Calculated properties

r²SCAN run on tetragonal CuAuAl2Se4 (#121) finished: vibrational entropy (50 K) = 64.0 J/(mol K), vibrational entropy (100 K) = 131.2 J/(mol K), vibrational entropy (200 K) = 234.4 J/(mol K), vibrational entropy (298 K) = 305.6 J/(mol K), vibrational entropy (600 K) = 439.2 J/(mol K), vibrational entropy (1000 K) = 540.0 J/(mol K)
r²SCAN run on tetragonal Sc2VO4(AsO4) (#119) finished: vibrational entropy (50 K) = 8 J/(mol K), vibrational entropy (100 K) = 44 J/(mol K), vibrational entropy (200 K) = 136 J/(mol K), vibrational entropy (298 K) = 214 J/(mol K), vibrational entropy (600 K) = 386 J/(mol K), vibrational entropy (1000 K) = 529 J/(mol K)
r²SCAN run on monoclinic KSmP2S6 (#4) finished: vibrational entropy (50 K) = 34 J/(mol K), vibrational entropy (100 K) = 99 J/(mol K), vibrational entropy (200 K) = 209 J/(mol K), vibrational entropy (298 K) = 290 J/(mol K), vibrational entropy (600 K) = 450 J/(mol K), vibrational entropy (1000 K) = 574 J/(mol K)
r²SCAN run on monoclinic ordered NiGe0.75Si0.25 (#11) finished: vibrational entropy (50 K) = 3.4 J/(mol K), vibrational entropy (100 K) = 15.2 J/(mol K), vibrational entropy (200 K) = 39.4 J/(mol K), vibrational entropy (298 K) = 56.8 J/(mol K), vibrational entropy (600 K) = 90.0 J/(mol K), vibrational entropy (1000 K) = 115.2 J/(mol K)
r²SCAN run on Li4TlF7 (F-43m) finished: vibrational entropy (50 K) = 26 J/(mol K), vibrational entropy (100 K) = 80 J/(mol K), vibrational entropy (200 K) = 186 J/(mol K), vibrational entropy (298 K) = 274 J/(mol K), vibrational entropy (600 K) = 460 J/(mol K), vibrational entropy (1000 K) = 607 J/(mol K)
r²SCAN run on trigonal Cs3GdSb2O6 (#164) finished: vibrational entropy (50 K) = 58 J/(mol K), vibrational entropy (100 K) = 150 J/(mol K), vibrational entropy (200 K) = 290 J/(mol K), vibrational entropy (298 K) = 389 J/(mol K), vibrational entropy (600 K) = 582 J/(mol K), vibrational entropy (1000 K) = 731 J/(mol K)
r²SCAN run on MgCdS2 (Pna21) finished: vibrational entropy (50 K) = 16.4 J/(mol K), vibrational entropy (100 K) = 42.4 J/(mol K), vibrational entropy (200 K) = 88.8 J/(mol K), vibrational entropy (298 K) = 122.8 J/(mol K), vibrational entropy (600 K) = 188.8 J/(mol K), vibrational entropy (1000 K) = 238.8 J/(mol K)
r²SCAN run on rhombohedral AgAsF6 (silver hexafluoroarsenate) (#148) finished: vibrational entropy (50 K) = 51.2 J/(mol K), vibrational entropy (100 K) = 98.4 J/(mol K), vibrational entropy (200 K) = 172.8 J/(mol K), vibrational entropy (298 K) = 231.2 J/(mol K), vibrational entropy (600 K) = 353.6 J/(mol K), vibrational entropy (1000 K) = 451.2 J/(mol K)
r²SCAN run on Rb2KYF6 (P21/c) finished: vibrational entropy (50 K) = 57 J/(mol K), vibrational entropy (100 K) = 141 J/(mol K), vibrational entropy (200 K) = 269 J/(mol K), vibrational entropy (298 K) = 357 J/(mol K), vibrational entropy (600 K) = 524 J/(mol K), vibrational entropy (1000 K) = 649 J/(mol K)
r2SCAN+rVV10 run on rhombohedral ordered Mg0.5Cd0.5Se (#160) finished: vibrational entropy (50 K) = 12.6 J/(mol K), vibrational entropy (100 K) = 30.2 J/(mol K), vibrational entropy (200 K) = 57.0 J/(mol K), vibrational entropy (298 K) = 75.2 J/(mol K), vibrational entropy (600 K) = 109.0 J/(mol K), vibrational entropy (1000 K) = 134.2 J/(mol K)
r2SCAN+rVV10 run on triclinic Ag3(CO3)2 (#2) finished: vibrational entropy (50 K) = 43 J/(mol K), vibrational entropy (100 K) = 102 J/(mol K), vibrational entropy (200 K) = 198 J/(mol K), vibrational entropy (298 K) = 267 J/(mol K), vibrational entropy (600 K) = 415 J/(mol K), vibrational entropy (1000 K) = 540 J/(mol K)
r²SCAN run on tetragonal CsF2 (#139) finished: vibrational entropy (50 K) = 23.7 J/(mol K), vibrational entropy (100 K) = 56.7 J/(mol K), vibrational entropy (200 K) = 100.2 J/(mol K), vibrational entropy (298 K) = 128.1 J/(mol K), vibrational entropy (600 K) = 178.8 J/(mol K), vibrational entropy (1000 K) = 216.9 J/(mol K)
r²SCAN run on tetragonal Ba3Cu3Sc4O12 (#140) finished: vibrational entropy (50 K) = 42 J/(mol K), vibrational entropy (100 K) = 139 J/(mol K), vibrational entropy (200 K) = 337 J/(mol K), vibrational entropy (298 K) = 502 J/(mol K), vibrational entropy (600 K) = 845 J/(mol K), vibrational entropy (1000 K) = 1115 J/(mol K)
r2SCAN+rVV10 run on tetragonal MgBeSn2As4 (#82) finished: vibrational entropy (50 K) = 32.0 J/(mol K), vibrational entropy (100 K) = 88.8 J/(mol K), vibrational entropy (200 K) = 185.6 J/(mol K), vibrational entropy (298 K) = 253.6 J/(mol K), vibrational entropy (600 K) = 385.6 J/(mol K), vibrational entropy (1000 K) = 486.4 J/(mol K)
r²SCAN run on trigonal BaCa(CO3)2 (barium calcium carbonate) (#150) finished: vibrational entropy (50 K) = 16 J/(mol K), vibrational entropy (100 K) = 58 J/(mol K), vibrational entropy (200 K) = 137 J/(mol K), vibrational entropy (298 K) = 197 J/(mol K), vibrational entropy (600 K) = 327 J/(mol K), vibrational entropy (1000 K) = 440 J/(mol K)
r2SCAN+rVV10 run on cubic Fr2TcCl6 (#225) finished: vibrational entropy (50 K) = 72.9 J/(mol K), vibrational entropy (100 K) = 158.4 J/(mol K), vibrational entropy (200 K) = 282.6 J/(mol K), vibrational entropy (298 K) = 365.4 J/(mol K), vibrational entropy (600 K) = 517.5 J/(mol K), vibrational entropy (1000 K) = 630.9 J/(mol K)